Calculated properties

With r2SCAN+rVV10, we obtain for Bi2In2Ba2Sb (C2/m) a volume-normalized absorption cross section of a small nanosphere in water (400–700 nm) of 20 μm²/μm³ and a volume-normalized absorption cross section of a small nanosphere in water (700–1350 nm) of 5.9 μm²/μm³. With r2SCAN+rVV10, we obtain for GaCaSb (Cmcm) a volume-normalized absorption cross section of a small nanosphere in water (400–700 nm) of 7.4 μm²/μm³ and a volume-normalized absorption cross section of a small nanosphere in water (700–1350 nm) of 2.1 μm²/μm³. With r²SCAN, we obtain for Sn6Rh7Y4 (Im-3m) a volume-normalized absorption cross section of a small nanosphere in water (400–700 nm) of 15 μm²/μm³ and a volume-normalized absorption cross section of a small nanosphere in water (700–1350 nm) of 4.2 μm²/μm³. With r²SCAN, we obtain for Heusler SnPd2Dy a volume-normalized absorption cross section of a small nanosphere in water (400–700 nm) of 24 μm²/μm³ and a volume-normalized absorption cross section of a small nanosphere in water (700–1350 nm) of 5.9 μm²/μm³. Calculations on AgCoCa2N (P4/mmm) with r²SCAN yield a volume-normalized absorption cross section of a small nanosphere in water (400–700 nm) of 22 μm²/μm³ and a volume-normalized absorption cross section of a small nanosphere in water (700–1350 nm) of 9.7 μm²/μm³. Calculations on Ni6La12P (Im-3) with r²SCAN yield a volume-normalized absorption cross section of a small nanosphere in water (400–700 nm) of 18 μm²/μm³ and a volume-normalized absorption cross section of a small nanosphere in water (700–1350 nm) of 5.2 μm²/μm³. With r²SCAN, we obtain for GaAuLa4O (Cmcm) a volume-normalized absorption cross section of a small nanosphere in water (400–700 nm) of 22 μm²/μm³ and a volume-normalized absorption cross section of a small nanosphere in water (700–1350 nm) of 5.2 μm²/μm³. With r2SCAN+rVV10, we obtain for Bi2Au2Ba3 (C2/m) a volume-normalized absorption cross section of a small nanosphere in water (400–700 nm) of 14 μm²/μm³ and a volume-normalized absorption cross section of a small nanosphere in water (700–1350 nm) of 8.8 μm²/μm³. Calculations on Ga3RhYGe (I4mm) with r²SCAN yield a volume-normalized absorption cross section of a small nanosphere in water (400–700 nm) of 14 μm²/μm³ and a volume-normalized absorption cross section of a small nanosphere in water (700–1350 nm) of 5.2 μm²/μm³. Calculations on Pt2ScLa (Amm2) with r²SCAN yield a volume-normalized absorption cross section of a small nanosphere in water (400–700 nm) of 15 μm²/μm³ and a volume-normalized absorption cross section of a small nanosphere in water (700–1350 nm) of 8.3 μm²/μm³. With r²SCAN, we obtain for AlSc2 (P63/mmc) a volume-normalized absorption cross section of a small nanosphere in water (400–700 nm) of 18 μm²/μm³ and a volume-normalized absorption cross section of a small nanosphere in water (700–1350 nm) of 5.7 μm²/μm³. With r²SCAN, we obtain for Zn8Ni (I4/mmm) a volume-normalized absorption cross section of a small nanosphere in water (400–700 nm) of 12 μm²/μm³ and a volume-normalized absorption cross section of a small nanosphere in water (700–1350 nm) of 2.4 μm²/μm³.